Ag2MgGeSe4 in I-4 | r2SCAN+rVV10 and r2SCAN | single-crystal elastic constant C16 0.0 GPa
MgZrWO6 in P42nm | r²SCAN | single-crystal elastic constant C11 241 GPa | single-crystal elastic constant C12 156 GPa | single-crystal elastic constant C13 117 GPa | single-crystal elastic constant C33 382 GPa | single-crystal elastic constant C44 84.4 GPa | single-crystal elastic constant C66 171 GPa